RbIO2F2 (rubidium difluoroiodate) (Pca2_1, orthorhombic) by r2SCAN meta-GGA => main Raman peak position 812 cm-1, area fraction of the most intense Raman line in per cent 25, Raman scattering efficiency of the most intense mode 230 ×10⁻⁹ per cm per sr, differential Raman cross section per unit volume summed over all lines 900 ×10⁻⁹ per cm per sr, mean optical dielectric constant 2.56
La3Bi5O12 (I-43m) by r2SCAN meta-GGA => main Raman peak position 117 cm-1, area fraction of the most intense Raman line in per cent 17, Raman scattering efficiency of the most intense mode 370 ×10⁻⁹ per cm per sr, differential Raman cross section per unit volume summed over all lines 2100 ×10⁻⁹ per cm per sr, mean optical dielectric constant 4.70